Compound & Symmetry & Functional & Remark & net magnetization [Bohr magnetons per atom] \\
\hline
CaMgZn$_2$Si$_2$ & P$\bar{6}$m2, hexagonal & r2SCAN meta-GGA & - & 0.00 \\
MgWO$_2$(O$_2$)$_2$ & C2, monoclinic & r2SCAN meta-GGA & - & 0.00 \\
TiMoRe$_2$ & Fm$\bar{3}$m, cubic & DFT (PBE) & - & 0.00 \\
CsCdScSe$_3$ & Cmcm, orthorhombic & r²SCAN+rVV10 & - & 0.00 \\
Gd$_3$(BO$_3$)S$_3$ & P$\bar{1}$, triclinic & DFT (PBE) & - & 0.00 \\
half-Heusler TaRuSb & - & r2SCAN meta-GGA & - & 0.00 \\
Cs$_4$Mg$_3$F$_{10}$ & I4/mmm, tetragonal & r2SCAN meta-GGA & - & 0.00 \\
Ba$_2$Mn$_3$CoAs$_4$ & Ibam, orthorhombic & r2SCAN meta-GGA & - & 0.00 \\
Sc$_3$Fe$_2$Si$_3$ & Cmcm, orthorhombic & r2SCAN meta-GGA & - & 0.00 \\
Li$_2$Ag$_2$SiSe$_4$ & Ccce, orthorhombic & r2SCAN meta-GGA & - & 0.00 \\
Zn$_2$BeN$_2$ & P6$_3$/mmc, hexagonal & HSE06 hybrid DFT & - & 0.00 \\
Ca$_2$FeO$_3$Cl & P4/nmm, tetragonal & DFT (PBE) & - & 0.00 \\
TbScTa$_2$O$_8$ & P2, monoclinic & r2SCAN meta-GGA & 4f moments left out & 0.00 \\
GeP2H2 & Fdd2 & r2SCAN meta-GGA & - & 0.00 \\
PBr$_3$ & R$\bar{3}$, rhombohedral & r²SCAN+D4 & - & 0.00 \\
KInS$_2$ & R$\bar{3}$m, rhombohedral & HSE06 hybrid DFT & - & 0.00 \\
ZnMn$_2$O$_4$ & Fddd, orthorhombic & r²SCAN+U+rVV10 & - & 0.00 \\
Cs$_3$PoBr & P3m1, trigonal & r²SCAN+rVV10 & - & 0.00 \\
LiY2B6 & P4/mbm & DFT (PBE) & - & 0.00 \\
K$_3$Au$_3$As$_2$ & R$\bar{3}$m, rhombohedral & r2SCAN meta-GGA & - & 0.00 \\
Bi(BF$_4$)F$_2$ & P1, triclinic & r²SCAN+rVV10 & - & 0.00 \\
Sc2Rh3Zn & P-3m1 & r2SCAN meta-GGA & - & 0.00 \\
K$_3$BaHTe$_2$ & I4mm, tetragonal & r2SCAN meta-GGA & - & 0.00 \\
BaCrO$_3$ & R$\bar{3}$m, rhombohedral & r2SCAN meta-GGA & - & 0.00 \\
Dy$_3$MgRh$_3$ & R$\bar{3}$, rhombohedral & DFT (PBE) & 4f moments left out & 0.00 \\
Ni$_4$CdB$_4$ & Immm, orthorhombic & r2SCAN meta-GGA & - & 0.00 \\
LiAg2VO4 & Pc & r²SCAN+rVV10 & - & 0.00 \\
KNbS$_3$ & Cmcm, orthorhombic & r²SCAN+rVV10 & - & 0.00 \\
RbNaIrO4 & C2/c & r²SCAN+rVV10 & - & 0.00 \\
RePt$_4$ & I4/m, tetragonal & r2SCAN meta-GGA & - & 0.00 \\
P3N3Br6Cl2 & Cm & r²SCAN+D4 & - & 0.00 \\
La4PdTl12 & I4/mmm & r2SCAN meta-GGA & - & 0.00 \\